{"compound": "gallium nitride", "system": "Mg–As complex (Mg_Ga–As_N)", "method": "HSE", "remark": "As_N–Mg_Ga can rearrange into a lower defect", "pairing energy (positive = bound) for (As_N-Mg_Ga)^{0} from As_N^{+} + Mg_Ga^{-} [eV]": 0.73, "pairing energy (positive = bound) for (As_N-Mg_Ga)^{-} from As_N^{0} + Mg_Ga^{-} [eV]": -0.17}
{"compound": "diamond cubic Si", "space_group": "Fd-3m", "system": "Au on Si's site next to C on Si's site", "method": "r²SCAN", "pairing energy (positive = bound) for (Au_Si-C_Si)^{+} from Au_Si^{+} + C_Si^{0} [eV]": 0.42, "pairing energy (positive = bound) for (Au_Si-C_Si)^{0} from Au_Si^{0} + C_Si^{0} [eV]": 0.40, "pairing energy (positive = bound) for (Au_Si-C_Si)^{-} from Au_Si^{-} + C_Si^{0} [eV]": 0.49}
{"compound": "theta-aluminum oxide", "system": "N–Hf complex (N_O–Hf_Al)", "method": "PBE0", "pairing energy (positive = bound) for (Hf_Al-N_O)^{2+} from Hf_Al^{+} + N_O^{+} [eV]": -0.67, "pairing energy (positive = bound) for (Hf_Al-N_O)^{+} from Hf_Al^{+} + N_O^{0} [eV]": -0.17, "pairing energy (positive = bound) for (Hf_Al-N_O)^{0} from Hf_Al^{+} + N_O^{-} [eV]": 0.96, "pairing energy (positive = bound) for (Hf_Al-N_O)^{-} from Hf_Al^{0} + N_O^{-} [eV]": 0.45, "pairing energy (positive = bound) for (Hf_Al-N_O)^{2-} from Hf_Al^{-} + N_O^{-} [eV]": -0.03}
{"compound": "aluminum arsenide", "system": "vacancy–Be complex (V_As–Be_Al)", "method": "HSE", "pairing energy (positive = bound) for (Be_Al-V_As)^{2+} from Be_Al^{-} + V_As^{3+} [eV]": 1.56, "pairing energy (positive = bound) for (Be_Al-V_As)^{0} from Be_Al^{-} + V_As^{+} [eV]": 0.90, "pairing energy (positive = bound) for (Be_Al-V_As)^{-} from Be_Al^{-} + V_As^{0} [eV]": 0.54}
{"compound": "alpha-quartz silica", "space_group": "P3221", "system": "F–Hf complex (F_i–Hf_Si)", "method": "r²SCAN", "remark": "Hf_Si–F_i(+1) can rearrange into a lower defect; Hf_Si–F_i can rearrange into a lower defect; the host may rearrange around Hf_Si–F_i(+1); F_i(+1) can rearrange into a lower defect; F_i can rearrange into a lower defect", "pairing energy (positive = bound) for (Hf_Si-F_i)^{+} from Hf_Si^{0} + F_i^{+} [eV]": 0.67}
{"compound": "tetragonal hafnium silicate", "space_group": "I41/amd", "system": "P–La complex (P_Si–La_Hf)", "method": "r²SCAN", "remark": "La_Hf–P_Si(-4) has rearranged away from the named sites; some electrons of La_Hf–P_Si(-4) may be the host's own; La_Hf–P_Si(-4) may not be converged; some electrons of P_Si(-3) may be the host's own", "pairing energy (positive = bound) for (La_Hf-P_Si)^{4-} from La_Hf^{-} + P_Si^{3-} [eV]": -0.43}